Computed values

* GaSb0.5P0.5/AlSb0.1875P0.8125 interface (substrate: AlSb0.1875P0.8125(110)): HSE06 + SOC theoretical band gap E_g of the first layer 0.834 eV